Calculated properties

Y5GeBi4 in I4/m, no. 87 by r2SCAN+rVV10 → mean energy of the filled bismuth 6s states measured from the Fermi level -10.36 eV, per-atom electron population of the occupied Bi(6p) states 3.8, mean energy of the filled bismuth 6p states measured from the Fermi level -1.81 eV
Hf4SnC3 in P63/mmc, no. 194 by r2SCAN → mean energy of the filled carbon 2p states measured from the Fermi level -3.60 eV
U2Fe12P7 in P-6, no. 174 by r2SCAN → mean energy of the filled phosphorus 3p states measured from the Fermi level -5.35 eV
ZrTeS in C2/m, no. 12 by r2SCAN+rVV10 → mean energy of the filled sulfur 3p states measured from the Fermi level -3.82 eV
Hf2Ta4Ge3C3 in C2/c, no. 15 by r2SCAN → mean energy of the filled germanium 4p states measured from the Fermi level -3.57 eV, per-atom electron population of the occupied C(2p) states 3.3, mean energy of the filled carbon 2p states measured from the Fermi level -4.84 eV
CrSnSe2 in P21/m, no. 11 by r2SCAN+rVV10 → mean energy of the filled selenium 4p states measured from the Fermi level -3.12 eV
PuOs4P12 in Im-3, no. 204 by r2SCAN → mean energy of the filled phosphorus 3p states measured from the Fermi level -4.04 eV
La8Ge5As in I-4, no. 82 by r2SCAN → mean energy of the filled germanium 4p states measured from the Fermi level -1.63 eV, per-atom electron population of the occupied As(4s) states 1.5, mean energy of the filled arsenic 4s states measured from the Fermi level -10.66 eV, per-atom electron population of the occupied As(4p) states 3.8, mean energy of the filled arsenic 4p states measured from the Fermi level -2.78 eV
Rb2Ce3S6 in C2/m by r2SCAN+rVV10 → mean energy of the filled sulfur 3p states measured from the Fermi level -2.49 eV
La6BiAs2S3 in C2/m, no. 12 by r2SCAN+rVV10 → mean energy of the filled bismuth 6p states measured from the Fermi level -2.18 eV, per-atom electron population of the occupied As(4s) states 1.5, mean energy of the filled arsenic 4s states measured from the Fermi level -10.48 eV, per-atom electron population of the occupied As(4p) states 3.8, mean energy of the filled arsenic 4p states measured from the Fermi level -2.54 eV, per-atom electron population of the occupied S(3p) states 4.6
Ta3WSe2S6 in Imm2, no. 44 by r2SCAN+rVV10 → mean energy of the filled sulfur 3p states measured from the Fermi level -3.41 eV
BaSiAs3 in P1 by r2SCAN+rVV10 → mean energy of the filled arsenic 4p states measured from the Fermi level -2.83 eV
Y4TeSe3 in P63/mmc by r2SCAN+rVV10 → mean energy of the filled selenium 4p states measured from the Fermi level -5.34 eV
Ca3PuTe4 in P4/mmm, no. 123 by r2SCAN+rVV10 → mean energy of the filled tellurium 5p states measured from the Fermi level -3.57 eV
In2Te3 in P-3m1 by r2SCAN+rVV10 → mean energy of the filled tellurium 5p states measured from the Fermi level -2.13 eV
Tl3Pb2NpTe6 in C2/m by r2SCAN+rVV10 → mean energy of the filled tellurium 5p states measured from the Fermi level -1.76 eV
Ba2TaSe2S2 in I4/mmm, no. 139 by r2SCAN+rVV10 → mean energy of the filled sulfur 3p states measured from the Fermi level -4.34 eV
La5Cu19P12 in P-62m, no. 189 by r2SCAN → mean energy of the filled phosphorus 3p states measured from the Fermi level -4.00 eV
GeV4Te8 in F-43m, no. 216 by r2SCAN+rVV10 → mean energy of the filled tellurium 5s states measured from the Fermi level -11.40 eV, per-atom electron population of the occupied Te(5p) states 4.3, mean energy of the filled tellurium 5p states measured from the Fermi level -2.99 eV
Sn3Te2Se in C2/c, no. 15 by r2SCAN+rVV10 → mean energy of the filled tellurium 5p states measured from the Fermi level -3.40 eV, per-atom electron population of the occupied Se(4p) states 4.5, mean energy of the filled selenium 4p states measured from the Fermi level -3.55 eV
Ce2BeSiC in P21/m by r2SCAN → mean energy of the filled carbon 2p states measured from the Fermi level -2.06 eV